Compound, Symmetry, Functional, Result
RbAl3C5, Amm2, DFT (PBE), conventional cell volume (18 atoms) 395.1 Å³
CaCdAg4S4, C2/m, HSE06 hybrid DFT, conventional cell volume (Z = 2) 410.0 Å³
MgCdS2, P3m1, DFT-LDA, unit cell volume 91.99 Å³; number of atoms in the cell 4
Li₄Mg₄Pt₃AuIn₄, P-43m, DFT (PBEsol), conventional cell volume (Z = 1) 268.8 Å³